Computed values

compound, space group, method, g(EF) [per eV per atom]
La₃MnBi₅, #193, r2SCAN+rVV10, 0.38
La₃Mg₂Ga₉, #71, r2SCAN, 0.30
Y₃Cu₂Ag₃, #189, r2SCAN, 0.59
Y₆AuBi₂, #189, r2SCAN+rVV10, 0.57
Y₇SbS₅, #63, r2SCAN, 0.57
ZnGa2Bi2, P4/mbm, r2SCAN, 0.47
LaMn₂C₃, #63, r2SCAN, 0.25
HfAu₄, #87, r2SCAN, 0.23
Y₃Ni₃Cu, #63, r2SCAN, 0.62
Mg₃Zr, #123, r2SCAN, 0.52
Ca₂MgAg₃Al₄, #115, r2SCAN, 0.48
Ca₃Y₂Pt₄, #14, r2SCAN, 0.44
CaY₂In₃, #123, r2SCAN, 0.57
Sr3Ag9In2, Immm, r2SCAN, 0.45
Zr6Zn5In, Immm, r2SCAN, 0.51
Mg5Ir6Sn, Cmmm, r2SCAN, 0.36